rubidium cobalt scandium sulfide RbCoScS3 (P21/m)
functional: DFT-r2SCAN
mean Bader basin volume V_Bader of Rb: 27.3 Å³
mean Bader basin volume V_Bader of Co: 12.0 Å³
mean Bader basin volume V_Bader of Sc: 10.2 Å³
mean Bader basin volume V_Bader of S: 30.4 Å³

lanthanum iron nitride La2FeN2 (I4/mmm)
functional: DFT-r2SCAN
bulk modulus K: 113 GPa

film of TaN(100) (Fm-3m) on Ca2SnO4(111) (Pbam)
functional: r²SCAN+rVV10 with HSE06 band edges
remark: this method failed a lab check: a barrier's change between two metals on one substrate
electron injection barrier: 0.37 eV
hole injection barrier: 4.11 eV

barium copper chromium telluride BaCuCrTe3 (P21/m), (010)-oriented surface, 4.2 Å film
functional: DFT-r2SCAN
mean nearest-neighbour (NN) spacing: 2.714 Å
slab thickness between the outermost nuclei: 3.447 Å
shortest interatomic distance d_min: 2.428 Å

Pt in place of Ti at the interface of C49-TiSi2(131) on Si(111), 1.3×10¹⁴ per cm²
functional: DFT-HSE06
remark: another sort of site lies lower; an idealized interface; the same calculation in r2SCAN failed its lab check
electron SBH: 0.70 eV
hole barrier height: 0.45 eV

strontium calcium antimonide SrCa2Sb2 (P-3m1)
functional: PET-OMat-S+D3(BJ) (machine-learned potential)
cell volume per atom: 35.0 Å³ per atom

In3CrF6 (Fm-3m)
functional: DFT-HSE06
calculated smallest direct gap: 2.78 eV

cesium calcium bismuth chloride CsCaBiCl6 (P312)
functional: r²SCAN+rVV10
m_e* (DOS): 2.0 mₑ
conduction band effective density of states N_c at 300 K: 6.9e+19 cm^-3
energy distance from the lowest conduction band to the next: 0.28 eV
hole effective mass: 16 mₑ
m*_DOS,h: 13 mₑ
effective density of states at the valence band edge at 300 K: 1.2e+21 cm^-3